crystal	symmetry	system	functional	result	experiment
YSc4InN6	Cm	-	LDA	hole mass (harmonic mean over directions) 0.406 m_e	-
B2 ZnAu	Pm-3m	uniaxially strained by +1% along [111], zero transverse strain	PBEsol	lowest optical phonon at the zone centre (negative if imaginary) 133.6 cm⁻¹	-
SnHf2H	I4/mcm	-	PBEsol	energy of formation -0.5 eV per atom	-
Sr4Cu4Cd	P-3m1	-	r²SCAN	density 4.47 g/cm³; energy above competing phases 50 meV/atom; cohesive energy 2.73 eV/atom; states at Fermi level 0.57 per eV per atom	-
TiAlSnLaO6	F-43m	-	PBE	lowest optical phonon at the zone centre (negative if imaginary) -146.5 cm⁻¹	-
SnThPo	P4/nmm	-	r²SCAN+rVV10	density 10.01 g/cm³; energy above competing phases 10 meV/atom; cohesive energy 5.03 eV/atom; states at Fermi level 0.19 per eV per atom	-
Zn3Mo	Pm-3m	-	r²SCAN	net moment 0.0 μB per atom	-
CaGaSiH	P3m1	-	PBEsol	shear modulus (Hill average) 45.00 GPa; Young's modulus (Hill average) 107.7 GPa; elastic constant C11 163.3 GPa; elastic constant C12 46.42 GPa; elastic constant C13 24.44 GPa; elastic constant C33 69.27 GPa	-
Zn2Ni3Sm	P6/mmm	-	PBE	shear modulus 59 GPa; Young's modulus 151 GPa	-
C	Fd-3m	-	PBEsol	lattice constant a 3.551 Å; density 3.563 g/cm³; mean distance to the nearest neighbour 1.538 Å; shortest distance from C to its first shell of neighbours 1.538 Å; longest distance from C to its first shell of neighbours 1.538 Å	a = 3.56 Å (diamond), density 3.52 g/cm³ (diamond, CVD)
rock-salt TiC	Fm-3m	+0.8% biaxial strain in the (001) plane	r²SCAN	resistivity from phonons at 300 K (in the basal plane) 12.72 μΩ cm; resistivity from phonons at 300 K (along c) 12.01 μΩ cm; electron-phonon coupling constant λ 0.212; electrons' mean free path at 300 K 21.78 nm	unstrained TiC (Fm-3m): resistivity 52 μΩ cm; unstrained TiC (face centered cubic, Fm-3m): resistivity 60 μΩ cm (293 K)
BiSb3S3Te3	Cm	isolated sheet, 2 monolayers	SevenNet-0+D3(BJ) (machine-learned potential)	cleavage energy 0.4 J/m²	-